Calculated properties

BaNiP [P2₁/c, monoclinic] / r2SCAN / interband contribution to ε2 at 0.5 eV 13 / interband contribution to ε2 at 0.75 eV 19 / interband contribution to ε2 at 1 eV 28 / interband contribution to ε2 at 1.25 eV 28 / interband contribution to ε2 at 1.5 eV 19 / interband contribution to ε2 at 2 eV 9.5
Ba2Mg16In [R3m] / r2SCAN / B0 33 GPa
Li₄MgGa [P6/mmm, hexagonal] / r2SCAN / interband contribution to ε2 at 3 eV 4.1 / interband contribution to ε2 at 5 eV 2.9
SrPd₂F₈ [C2/m, monoclinic] / r2SCAN / electric field gradient (EFG) Vzz at strontium nuclei 7.29 ×10²¹ V/m² / EFG asymmetry parameter η at the Sr site 0.37 / Sr NQCC (absolute value) 53.7 MHz / position of the highest-frequency peak in the strontium NQR spectrum 8.86 MHz